Calculated properties

| Compound | Symmetry | Method | Cell volume V (88 atoms) [Å³] | Volume per atom [Å³] |
|---|---|---|---|---|
| mercuric potassium cyanide (K₂Hg(CN)₄) | Fd3̄m | r2SCANh | 2106 | 23.93 |